RhCu2Al3 in P-3m1 by r2SCAN (remark: metallic, and in good metals electrons carry most of the heat) -> electronic thermal conductivity by Wiedemann Franz at 300 K 93 W/(m K), bulk over shear modulus 2.21, longitudinal sound speed 6.26 km/s, transverse sound speed 3.32 km/s, mean sound speed 3.71 km/s, Debye temperature 470 K, minimum lattice thermal conductivity 1.3 W/(m K)
tetragonal YPt₂Cu in #123 by r2SCAN (remark: metallic, and in good metals electrons carry most of the heat) -> electronic thermal conductivity by Wiedemann Franz at 300 K 91 W/(m K), bulk over shear modulus 2.56, longitudinal sound speed 4.20 km/s, transverse sound speed 2.13 km/s, mean sound speed 2.39 km/s, Debye temperature 278 K, minimum lattice thermal conductivity 0.72 W/(m K)
orthorhombic WMoNiRu in #47 by r2SCAN (remark: metallic, and in good metals electrons carry most of the heat) -> electronic thermal conductivity by Wiedemann Franz at 300 K 53 W/(m K), bulk over shear modulus 2.31, longitudinal sound speed 5.91 km/s, transverse sound speed 3.10 km/s, mean sound speed 3.46 km/s, Debye temperature 430 K, minimum lattice thermal conductivity 1.2 W/(m K)
LaAg4Al2 in I4/mmm by r2SCAN (remark: metallic, and in good metals electrons carry most of the heat) -> electronic thermal conductivity by Wiedemann Franz at 300 K 32 W/(m K), bulk over shear modulus 2.80, longitudinal sound speed 4.24 km/s, transverse sound speed 2.08 km/s, mean sound speed 2.34 km/s, Debye temperature 260 K, minimum lattice thermal conductivity 0.65 W/(m K)